DFT results

formula & symmetry & functional & result \\
\hline
trigonal InSiO3 & P-31m & r2SCAN & volume of the conventional unit cell (10 atoms) 135.0 Å³ \\
rock-salt barium telluride & Fm-3m & RPBE & cell volume V (8 atoms) 370.4 Å³ \\
alpha-bismuth tantalate & - & PBEsol & volume of the unit cell (24 atoms) 330.2 Å³ \\
tetragonal TiCoNiAl5 & I4mm & MACE-MPA-0 (machine-learned potential) & unit cell volume (Z = 2) 220.9 Å³ \\
orthorhombic titanium trialuminide & Fmmm & HSEsol & unit cell volume (Z = 4) 246.4 Å³ \\
hexagonal Y3MnAl3SiGe & P-6 & LDA & cell volume V 165.0 Å³; number of formula units Z 1 \\
double perovskite LiNd2OsO6 & - & HSE06 & volume of the conventional unit cell 242.4 Å³; number of formula units Z 2 \\
LaMn3Si2 & P6/mmm & SevenNet-l3i5 (machine-learned potential) & cell volume V (6 atoms) 97.40 Å³; volume per atom 16.23 Å³ \\
trigonal HgSiPH & P3m1 & r²SCAN+rVV10 & cell volume 82.87 Å³; number of atoms in the cell 4 \\
In2Se & P-3m1 & r2SCAN & volume of the unit cell (Z = 1) 82.93 Å³; volume per atom 27.64 Å³ \\
trigonal MgCdZn2O4 & P3m1 & PBE & unit-cell volume 107.3 Å³; number of atoms in the cell 8 \\
orthorhombic Ta2Ru8Al7Ge & Amm2 & revTPSS & conventional cell volume (Z = 2) 499.7 Å³ \\
monoclinic Mg2Ni9O13 & Cm & r2SCAN & cell volume (48 atoms) 436.3 Å³ \\
orthorhombic LaBi2 & Cmce & PBE & conventional cell volume (24 atoms) 806.2 Å³ \\
tetragonal KBrF2 & P4/mmm & r2SCAN & conventional cell volume 84.96 Å³; number of formula units Z 1 \\
SrTaSO7 & P-1 & r2SCAN & unit cell volume (Z = 8) 1158 Å³ \\
orthorhombic Ag4Bi2O5 & Pnna & HSE06 & cell volume V (44 atoms) 769.1 Å³ \\
orthorhombic Sb2Ga2PAs3 & Pmm2 & PBEsol & unit cell volume 212.2 Å³; number of atoms in the cell 8 \\
rhombohedral InAl3BSb5 & R3m & LDA & unit-cell volume (hexagonal axes) 815.5 Å³; number of atoms in the cell 30 \\
FrMnCmSe3 & Cmcm & r²SCAN+rVV10 & cell volume V (24 atoms) 763.4 Å³ \\
CuZn2GaSe4 & R3m & MACE-MPA-0 (machine-learned potential) & volume of the conventional unit cell (hexagonal axes) 568.9 Å³; number of atoms in the cell 24 \\
NaLiRaSnSe4 & I-4 & PBEsol & unit cell volume 455.2 Å³; number of formula units Z 2 \\
monoclinic Ba3PdCrO6 & C2/c & PBE+U & cell volume 706.6 Å³; number of formula units Z 4 \\
triclinic HfTiNb2Se2Te6 & P1 & r²SCAN+D3(BJ) & unit cell volume 319.0 Å³; number of formula units Z 1 \\